DFT (PBEsol) run on hexagonal FePb3Pt2Th3 (P-6) finished: cell volume V = 206.5 Å³, number of formula units Z = 1